## tetragonal V4ZnAl [P4/mmm]
DFT (r2SCAN) results
field gradient Vzz (Zn): -3.57 ×10²¹ V/m²
field gradient's asymmetry (Zn): 0.00
quadrupole coupling size (Zn): 10.5 MHz
highest NQR line (Zn): 3.16 MHz
field gradient Vzz (Al): -1.50 ×10²¹ V/m²
field gradient's asymmetry (Al): 0.00